Within PET-OMAD-S (machine-learned potential), MgRh3B (Pm-3m, cubic) is found to have a G_Hill of 96.13 GPa, a Hill-averaged Young's modulus of 247.2 GPa, an elastic stiffness constant C11 of 385.7 GPa, an elastic stiffness constant C12 of 95.30 GPa, an elastic stiffness constant C44 of 72.52 GPa and a Poisson's ratio from the Hill-averaged bulk and shear moduli of 0.285.
Within DFT (r2SCAN), Mg4Rh2PdAg (R-3m, rhombohedral) is found to have a ρ × λ (worst axis) of 15.2 ×10⁻¹⁶ Ω m².
Hydrogen in an interstitial position in Tb3Cu3Sb4 (I-43d, cubic) was studied in r2SCAN with HSE06 band edges (remark: 4f levels left out), where its (+/0) thermodynamic transition level above the valence band edge equals 0.57 eV and its (+/0) thermodynamic transition level below the conduction band edge equals 0.01 eV.
Within r2SCAN+rVV10, HfBeAs2 (P3m1, trigonal) is found to have a magnetic moment of 0.00 Bohr magnetons per atom.
Cs2Er2PuS6 (C2/m) was studied in r2SCAN+rVV10, where its hole mass along the b-axis equals 1.4 m_e and its hole effective mass along [100] equals 1.6 m_e.
Within r2SCAN with HSE06 band edges, hydrogen in an interstitial position in CaGe4O9 (C2, monoclinic) (in the growth that favours it most) is found to have a formation energy at the VBM for charge state +1 of -2.60 eV and a formation energy at the VBM for charge state -1 of 5.80 eV.
Within HSE06 with spin–orbit coupling, electron transport in cubic Rb2TeBr6 is found to have a Seebeck coefficient at room temperature and a carrier concentration of 1e+18 cm⁻³ of -495 μV/K, a Seebeck coefficient at room temperature and a carrier concentration of 1e+19 cm⁻³ of -299 μV/K, a Seebeck coefficient at room temperature and a carrier concentration of 1e+20 cm⁻³ of -125 μV/K and a Seebeck coefficient at room temperature and a carrier concentration of 1e+21 cm⁻³ of -32 μV/K.
Within DFT (r2SCAN), a neutral O vacancy in MgAl2O4 spinel (Fd-3m) (O-rich) is found to have an E_f (unrelaxed) of 7.33 eV and a total magnetic moment change ΔM of 0.0 Bohr magnetons.
Cs2SnSb2 (Ibam) was studied in DSH, where its calculated band gap equals 1.63 eV.
Within DFT (r2SCAN), Nb3B2 (P4/mbm) is found to have an average Bader charge of Nb of 0.86 e and an average Bader charge of B of -1.30 e.
Within hybrid DFT (HSE06), Ga7S10 (R32) is found to have a high-frequency relative permittivity of 5.04, a refr. index of 2.24, a birefringence of 0.094, a sub-bandgap reflectance of 0.147 and an optical polarizability of 52.7 Å³ per formula unit.
Within DFT (r2SCAN), LaCoSi2 (R-3m, rhombohedral) is found to have an average interband ε₂ between 800 and 2500 nm of 26.
Within DFT (PBEsol), Zr2Mn6B (Fm-3m, cubic) (spins up-up-down) is found to have a mean atomic volume of 12.6 Å³ per atom.
Within DFT (PBEsol), LiZn2GaO4 (I-42m, tetragonal) is found to have a mean atomic volume of 11.3 Å³ per atom.
TiNiPd2 (P4/mmm, tetragonal) (at 9 GPa) was studied in PET-OMat-S (machine-learned potential), where its mean atomic volume equals 13.4 Å³ per atom.
A two-dimensional (2D) nanosheet of SnHgSe2 (R3m, rhombohedral) (1 layer) was studied in SevenNet-0+D3(BJ) (machine-learned potential), where its energy of cleavage equals 0.40 J/m².
W3MoSe8 (P-6m2) was studied in r2SCAN+rVV10, where its distance between the nearest molybdenum and selenium atoms equals 2.53 Å and its distance between the nearest tungsten and selenium atoms equals 2.53 Å.
The (10-10) surface of MnSn (P6/mmm) (7.7 Å film) was studied in hybrid DFT (HSE06), where its electron work function equals 4.23 eV.
cubic Laves phase ZrCo2 was studied in DFT (r2SCAN), where its vibrational free energy F_vib at T = 50 K equals 34 meV atom⁻¹, its vibrational free energy F_vib at T = 100 K equals 31 meV atom⁻¹, its vibrational free energy F_vib at T = 200 K equals 14 meV atom⁻¹, its vibrational free energy F_vib at T = 298 K equals -13 meV atom⁻¹, its vibrational free energy F_vib at T = 600 K equals -139 meV atom⁻¹ and its vibrational free energy F_vib at T = 1000 K equals -365 meV atom⁻¹.
Within DFT (r2SCAN), HfCuZn (Immm) is found to have a Hf 5d contribution to N(EF) in states per eV per Hf atom of 1.24, a Cu 3d contribution to N(EF) in states per eV per Cu atom of 0.15 and a Zn 3d contribution to N(EF) in states per eV per Zn atom of 0.020.
Within DFT (r2SCAN), MgNiRhZn (F-43m) is found to have a real part of the dielectric function at 633 nm of -6.1 and an Im(ε) at 633 nm of 19.
A (110) slab of In3Te (P4/mmm, tetragonal) (13.9 Å film) was studied in WC, where its electronic DOS in a window of about ±0.2 eV centered on the Fermi energy equals 0.370 states/eV per atom.
Pd4Cu (I4/mmm, tetragonal) was studied in DFT (r2SCAN), where its Curie temperature equals 205 K, its TMF equals 284 K, its Weiss constant θ equals 284 K and its energy width of the spin-wave spectrum equals 376 meV.
Within DFT (r2SCAN), YCu12 (I4/mmm, tetragonal) is found to have an abs. cross section per particle volume (small sphere in water, 400–700 nm) of 20 μm²/μm³ and an abs. cross section per particle volume (small sphere in water, 700–1350 nm) of 2.6 μm²/μm³.